Computed values

r²SCAN+rVV10 predicts that LaCu3Te3 (R-3) has a conduction-band effective mass of 0.60 mₑ.
r2SCAN gives Sr2AuN (R-3m) a conduction-band effective mass of 0.26 mₑ.
r2SCAN predicts that LiTiCoGe (F-43m) has a conduction-band effective mass of 4.80 mₑ.
r²SCAN+D3(BJ) predicts that C₄H₁₂Br₆O₄Ta₂ (P1̄, no. 2) (-3% biaxial strain in the (001) plane) (remark: doubtful) has a conduction-band effective mass of 5.60 mₑ.